Simulation summary

With r²SCAN, we obtain for Ti5Si (space group #65) a product of resistivity and electron mean free path along the least favourable axis of 33.8 ×10⁻¹⁶ Ω m².